First-principles data

tetragonal Sc$_{3}$Cu$_{4}$ in I4/mmm, No. 139 / MS-PBEl (remark: other calculations of this phase find no net moment) / total spin moment 1.02 μB per formula unit
monoclinic Pr$_{3}$IrTe$_{4}$ in Cc, No. 9 / r2SCAN+rVV10 (remark: 4f moments left out) / magnetic moment per formula unit 0.00 μB
orthorhombic Ba$_{2}$OBr$_{2}$ in Ibam, No. 72 / r2SCAN / magnetic moment 0.00 μB/formula unit
FeCo3Ni4B4 in Amm2 / PBEsol (remark: another spin order may be lower) / magnetic moment per formula unit 4.14 μB
tetragonal Co$_{4}$AgCu$_{3}$ in I4/mmm, No. 139 / LDA (remark: another spin order may be lower) / total magnetization per formula unit 7.14 Bohr magnetons
monoclinic CaZn$_{31}$O$_{16}$S$_{16}$ in C2, No. 5 / r2SCANh / net moment per formula unit 0.00 μB
La2Mn2O3Se2 in I4/mmm / PBE / total magnetic moment 0.00 μB/formula unit
tetragonal Nb$_{5}$Co$_{4}$CuAl$_{2}$Ge$_{3}$ in I$\bar{4}$m2, No. 119 / r2SCAN / net magnetic moment 0.00 μB per formula unit
monoclinic HfO(OH)Cl in P2$_{1}$/m, No. 11 / HSE06 / magnetic moment 0.00 μB per formula unit
tetragonal Ca$_{4}$Ag$_{4}$Al in I4/mmm, No. 139 / r2SCAN / total magnetization per formula unit 0.00 Bohr magnetons
trigonal LiHf$_{2}$N$_{3}$ in P$\bar{3}$m1, No. 164 / r2SCAN / magnetic moment 0.00 μB per formula unit
hexagonal NaMn$_{2}$FeO$_{6}$ in P6$_{3}$/mcm, No. 193 / r2SCAN+U (remark: the magnetic order is undecided) / magnetic moment 0.00 μB/formula unit
cubic Fe$_{3}$Bi$_{4}$O$_{6}$F$_{6}$ in I$\bar{4}$3m, No. 217 / r2SCAN (remark: another spin order may be lower) / total magnetic moment 4.01 μB/formula unit
tetragonal InGaSb$_{2}$ in I$\bar{4}$2d, No. 122 / r2SCAN / magnetic moment 0.00 μB per formula unit
rhombohedral K$_{2}$Hf$_{4}$O$_{9}$ in R$\bar{3}$m, No. 166 / r2SCAN / net magnetic moment 0.00 μB/formula unit
zircon lutetium orthovanadate / r2SCAN+U / net magnetic moment 0.00 μB per formula unit